monoclinic SnZr₄Sb₇ (Pm); DFT (r2SCAN); energy above the convex hull: 0.0 meV per atom; cohesive energy: 4.28 eV per atom; D(E_F): 0.27 per eV per atom; unrenormalised electronic heat capacity coefficient: 7.6 mJ/(mol K²); crystallographic density D_x: 7.65 g cm⁻³; spin-orbit-corrected formation energy per atom: -0.623 eV per atom
LaFeSi (Pnma); DFT (r2SCAN); energy above the convex hull: 152 meV per atom; cohesive energy: 4.81 eV per atom; D(E_F): 0.53 per eV per atom; unrenormalised electronic heat capacity coefficient: 3.75 mJ/(mol K²); crystallographic density D_x: 6.30 g cm⁻³
hexagonal TcK₆As₄ (P6₃mc); r2SCAN+rVV10; energy above the convex hull: 6 meV per atom; cohesive energy: 2.72 eV per atom; D(E_F): 0.52 per eV per atom; unrenormalised electronic heat capacity coefficient: 13.4 mJ/(mol K²); crystallographic density D_x: 2.91 g cm⁻³
ScCoNiZn (F-43m); DFT (r2SCAN); energy above the convex hull: 82 meV per atom; cohesive energy: 4.00 eV per atom; D(E_F): 0.32 per eV per atom; unrenormalised electronic heat capacity coefficient: 3.08 mJ/(mol K²); crystallographic density D_x: 7.06 g cm⁻³
tetragonal Zn₃RhZr₄ (P4/mmm); DFT (r2SCAN); energy above the convex hull: 24 meV per atom; cohesive energy: 4.51 eV per atom; D(E_F): 0.47 per eV per atom; unrenormalised electronic heat capacity coefficient: 8.88 mJ/(mol K²); crystallographic density D_x: 7.59 g cm⁻³
monoclinic PtIrGe₂ (P2₁/m); DFT (r2SCAN); energy above the convex hull: 0.0 meV per atom; cohesive energy: 5.60 eV per atom; D(E_F): 0.14 per eV per atom; unrenormalised electronic heat capacity coefficient: 1.32 mJ/(mol K²); crystallographic density D_x: 13.86 g cm⁻³; spin-orbit-corrected formation energy per atom: -0.425 eV per atom
tetragonal Ga₈Cu₄Yb (I4/mmm); DFT (r2SCAN); energy above the convex hull: 40 meV per atom; cohesive energy: 3.31 eV per atom; D(E_F): 0.28 per eV per atom; unrenormalised electronic heat capacity coefficient: 8.6 mJ/(mol K²); crystallographic density D_x: 8.30 g cm⁻³; spin-orbit-corrected formation energy per atom: -0.214 eV per atom
tetragonal Sn₄InAg₃Ba₂ (P4̄m2); DFT (r2SCAN); energy above the convex hull: 0.0 meV per atom; cohesive energy: 3.26 eV per atom; D(E_F): 0.43 per eV per atom; unrenormalised electronic heat capacity coefficient: 10.2 mJ/(mol K²); crystallographic density D_x: 7.16 g cm⁻³; spin-orbit-corrected formation energy per atom: -0.452 eV per atom
monoclinic Th₃B₂C₃ (P2/m); DFT (r2SCAN); energy above the convex hull: 4 meV per atom; cohesive energy: 7.17 eV per atom; D(E_F): 0.30 per eV per atom; unrenormalised electronic heat capacity coefficient: 5.60 mJ/(mol K²); crystallographic density D_x: 9.66 g cm⁻³; spin-orbit-corrected formation energy per atom: -0.543 eV per atom [lab value: density = 9.94 g/cm³ (from unit cell)]
NbRuTe2 (P21/c); r2SCAN+rVV10; energy above the convex hull: 94 meV per atom; cohesive energy: 4.98 eV per atom; D(E_F): 0.84 per eV per atom; unrenormalised electronic heat capacity coefficient: 7.92 mJ/(mol K²); crystallographic density D_x: 7.81 g cm⁻³; spin-orbit-corrected formation energy per atom: -0.351 eV per atom
SrZrAs2 (R-3m); r2SCAN+rVV10; energy above the convex hull: 0.0 meV per atom; cohesive energy: 4.90 eV per atom; D(E_F): 0.11 per eV per atom; unrenormalised electronic heat capacity coefficient: 1.08 mJ/(mol K²); crystallographic density D_x: 5.52 g cm⁻³
Sr2Ni4GaGe3 (P-4m2); DFT (r2SCAN); energy above the convex hull: 38 meV per atom; cohesive energy: 4.14 eV per atom; D(E_F): 0.62 per eV per atom; unrenormalised electronic heat capacity coefficient: 14.7 mJ/(mol K²); crystallographic density D_x: 6.70 g cm⁻³
rhombohedral PaLa₃Cs₄Se₈ (R3̄m); r2SCAN+rVV10; energy above the convex hull: 12 meV per atom; cohesive energy: 4.72 eV per atom; D(E_F): 0.40 per eV per atom; unrenormalised electronic heat capacity coefficient: 14.9 mJ/(mol K²); crystallographic density D_x: 5.36 g cm⁻³; spin-orbit-corrected formation energy per atom: -1.948 eV per atom
SrCd2Ga2 (I4/mmm); DFT (r2SCAN); energy above the convex hull: 0.0 meV per atom; cohesive energy: 2.33 eV per atom; D(E_F): 0.32 per eV per atom; unrenormalised electronic heat capacity coefficient: 3.80 mJ/(mol K²); crystallographic density D_x: 6.41 g cm⁻³
tetragonal Pd₁₄Y₂B₅ (I4₁/amd); DFT (r2SCAN); energy above the convex hull: 51 meV per atom; cohesive energy: 5.07 eV per atom; D(E_F): 0.33 per eV per atom; unrenormalised electronic heat capacity coefficient: 16.2 mJ/(mol K²); crystallographic density D_x: 9.89 g cm⁻³
tetragonal PtRhNb₂ (P4/mmm); DFT (r2SCAN); energy above the convex hull: 0.0 meV per atom; cohesive energy: 6.61 eV per atom; D(E_F): 0.71 per eV per atom; unrenormalised electronic heat capacity coefficient: 6.72 mJ/(mol K²); crystallographic density D_x: 12.65 g cm⁻³; spin-orbit-corrected formation energy per atom: -0.608 eV per atom
tetragonal Al₂ZrGe (I4/mmm); DFT (r2SCAN); energy above the convex hull: 36 meV per atom; cohesive energy: 4.66 eV per atom; D(E_F): 0.40 per eV per atom; unrenormalised electronic heat capacity coefficient: 3.80 mJ/(mol K²); crystallographic density D_x: 5.23 g cm⁻³
orthorhombic Rh₂Ni₃La (Cmmm); DFT (r2SCAN); energy above the convex hull: 36 meV per atom; cohesive energy: 5.12 eV per atom; D(E_F): 1.00 per eV per atom; unrenormalised electronic heat capacity coefficient: 14.16 mJ/(mol K²); crystallographic density D_x: 9.45 g cm⁻³
tetragonal RhLaSb₂ (P4/nmm); r2SCAN+rVV10; energy above the convex hull: 77 meV per atom; cohesive energy: 4.87 eV per atom; D(E_F): 0.60 per eV per atom; unrenormalised electronic heat capacity coefficient: 5.72 mJ/(mol K²); crystallographic density D_x: 8.05 g cm⁻³; spin-orbit-corrected formation energy per atom: -0.958 eV per atom
LaRh4Ga6 (P-6m2); DFT (r2SCAN); energy above the convex hull: 84 meV per atom; cohesive energy: 4.57 eV per atom; D(E_F): 0.39 per eV per atom; unrenormalised electronic heat capacity coefficient: 10.2 mJ/(mol K²); crystallographic density D_x: 8.83 g cm⁻³
monoclinic Zn₆FeSc₂ (C2/m); DFT (r2SCAN); energy above the convex hull: 102 meV per atom; cohesive energy: 2.61 eV per atom; D(E_F): 0.47 per eV per atom; unrenormalised electronic heat capacity coefficient: 9.90 mJ/(mol K²); crystallographic density D_x: 6.26 g cm⁻³
tetragonal BiAu₃Pd₄ (I4/mmm); DFT (r2SCAN); energy above the convex hull: 15 meV per atom; cohesive energy: 3.78 eV per atom; D(E_F): 0.38 per eV per atom; unrenormalised electronic heat capacity coefficient: 7.12 mJ/(mol K²); crystallographic density D_x: 14.82 g cm⁻³; spin-orbit-corrected formation energy per atom: -0.128 eV per atom
NiPd2Zn5 (I4/mmm); DFT (r2SCAN); energy above the convex hull: 62 meV per atom; cohesive energy: 2.87 eV per atom; D(E_F): 0.36 per eV per atom; unrenormalised electronic heat capacity coefficient: 6.88 mJ/(mol K²); crystallographic density D_x: 9.33 g cm⁻³
Ba6Ga5O (R-3c); DFT (r2SCAN); energy above the convex hull: 0.0 meV per atom; cohesive energy: 3.32 eV per atom; D(E_F): 0.40 per eV per atom; unrenormalised electronic heat capacity coefficient: 11.3 mJ/(mol K²); crystallographic density D_x: 5.29 g cm⁻³